Computed values

Within GGA-PBE, NbWGeSi3 (P4mm) is found to have an average DOS within approximately ±0.2 eV of the Fermi level of 0.253 states/eV per atom.